{"formula": "K3TaSeTe3", "sg": "R3m", "case": "+2.4% uniaxial strain along [1-100], other dimensions held", "xc": "revTPSS", "calculated band gap [eV]": 1.51}
{"formula": "Mg3Al13", "sg": "Amm2", "xc": "r2SCAN", "mean Bader basin volume (Mg) [Å³]": 6.0, "mean Bader basin volume (Al) [Å³]": 19.5}
{"formula": "MgIn4Bi3", "sg": "No. 2", "xc": "r2SCAN+rVV10", "plasma frequency [eV]": 4.18, "rms Fermi velocity [×10⁵ m/s]": 7.39, "resistivity times mean free path [×10⁻¹⁶ Ω m²]": 22.3, "lowest plasma frequency [eV]": 2.93, "highest plasma frequency [eV]": 5.62, "resistivity times mean free path along best axis [×10⁻¹⁶ Ω m²]": 13.6}
{"formula": "Nb6VZn", "sg": "No. 139", "xc": "r2SCAN", "volume [Å³ per atom]": 17.1}
{"formula": "SrCaMg2Sn2", "sg": "No. 164", "xc": "r2SCAN", "volume [Å³ per atom]": 28.4}
{"formula": "Sr3PbCl8", "sg": "No. 139", "xc": "r2SCAN+rVV10", "electron density of states mass [m_e]": 2.9, "effective density of conduction states at 300 K [per cm³]": 1.2e+20, "distance to the next conduction band [eV]": 0.27, "hole mass [m_e]": 1.7, "hole density of states mass [m_e]": 2.7, "effective density of valence states at 300 K [per cm³]": 1.1e+20}
{"formula": "Hg2CdS3", "sg": "No. 36", "case": "(100) face, HgS termination above CdS, from the bulk band edges", "xc": "HSE06", "surface ionization energy [eV]": 5.62}
{"formula": "CsUH2Br8", "sg": "No. 2", "xc": "r2SCAN+rVV10", "magnetic moment [μB per atom]": 0.00}
{"formula": "Er2RuIn", "sg": "No. 123", "xc": "r2SCAN", "permittivity at 633 nm (ε1)": 0.71, "permittivity at 633 nm (ε2)": 18}
{"formula": "ScZr2Cu4Si4", "sg": "No. 71", "xc": "r2SCAN", "electrons per atom (filled shells, Sc 3d)": 2.0, "band centre from the Fermi level (filled shells, Sc 3d) [eV]": -2.27, "electrons per atom (filled shells, Zr 4d)": 3.3, "band centre from the Fermi level (filled shells, Zr 4d) [eV]": -3.02, "electrons per atom (filled shells, Cu 3d)": 9.7, "band centre from the Fermi level (filled shells, Cu 3d) [eV]": -4.22}
{"formula": "brownmillerite Ca2MnFeO5", "xc": "r2SCAN+U", "volume [Å³ per atom]": 12.3}
{"formula": "Ta12Ni11B10", "sg": "P-6m2", "xc": "r2SCAN", "formation energy [eV per atom]": -0.36}
{"formula": "SrCaMgAs2", "sg": "No. 36", "xc": "r2SCAN+rVV10 and r2SCAN", "remark": "signs depend on the cell's orientation", "piezoelectric strain coefficient (d15) [pC/N]": 1.4, "piezoelectric strain coefficient (d24) [pC/N]": 7.0, "piezoelectric strain coefficient (d31) [pC/N]": -0.1, "piezoelectric strain coefficient (d32) [pC/N]": 15.7, "piezoelectric strain coefficient (d33) [pC/N]": -25.9}
{"formula": "ordered In2S0.5Se0.5", "sg": "No. 12", "xc": "r2SCAN+rVV10", "lowest optical phonon at the zone centre (negative if imaginary) [cm⁻¹]": 38.55}
{"formula": "perovskite calcium tin oxide", "case": "Sb_Sn", "xc": "DD-RSH-CAM", "remark": "further charges may be stable", "transition level above valence band (+1/0) [eV]": 5.47, "transition level below conduction band (+1/0) [eV]": 0.02}
{"formula": "Sr3Rh2Au2Ge4", "sg": "Immm", "xc": "r2SCAN", "resistivity times mean free path along worst axis [×10⁻¹⁶ Ω m²]": 67.2}
{"formula": "C7H13N3O3", "sg": "No. 2", "xc": "HSE06", "calculated least direct gap [eV]": 6.32, "calculated band gap with spin-orbit coupling [eV]": 6.29}
{"formula": "Na2RuI6", "sg": "No. 148", "xc": "rVV10+SOC", "largest spin moment on one atom [μB]": 1.114, "largest orbital moment on one atom, in size [μB]": 0.249}
{"formula": "Ti2PtIn", "sg": "No. 123", "xc": "r2SCAN", "interband ε2 (3 eV)": 13, "interband ε2 (5 eV)": 11}
{"formula": "GeHfO3", "sg": "No. 160", "xc": "PBEsol", "bulk modulus [GPa]": 125}
{"formula": "chalcopyrite copper iron disulfide", "xc": "OFR2", "spin moment of Fe [μB]": 3.04, "measured": "ordered moment = 3.85 μB (for Fe)"}
{"formula": "Y3AlO6", "sg": "No. 36", "xc": "r2SCAN", "remark": "signs depend on the cell's orientation", "second-harmonic coefficient (d33) [pm/V]": -1.13, "second-harmonic coefficient (d31) [pm/V]": 0.73, "second-harmonic coefficient (d32) [pm/V]": 0.40}
{"formula": "CsVOF3", "sg": "No. 55", "xc": "r2SCAN+U", "mean on site force constant (Cs) [N/m]": 33, "mean on site force constant (V) [N/m]": 554, "mean on site force constant (O) [N/m]": 276, "mean on site force constant (F) [N/m]": 121}
{"formula": "Sr3SiH2", "sg": "Cmcm", "xc": "HSE06", "calculated band gap [eV]": 0.79}